First-principles data

DFT-HSE06 run on Ba2BiInSe5 (space group Cmc21), Va_Bi (remark: further charges may be stable) finished: transition level below conduction band (+3/+1) = 1.57 eV, transition level above valence band (+1/-1) = 0.90 eV, transition level below conduction band (+1/-1) = 0.88 eV, transition level above valence band (-1/-3) = 1.03 eV, transition level below conduction band (-1/-3) = 0.75 eV
r²SCAN with HSE06 band edges run on BaNbSbO6 (space group P-31c), N on O's site finished: transition level below conduction band (+3/+2) = 3.83 eV, transition level above valence band (+2/+1) = 1.47 eV, transition level below conduction band (+2/+1) = 2.73 eV, transition level above valence band (+1/0) = 1.85 eV, transition level below conduction band (+1/0) = 2.35 eV
r²SCAN with HSE06 band edges run on LuBiO3 (space group C2/c), Sn on Bi's site finished: transition level below conduction band (+1/-1) = 1.69 eV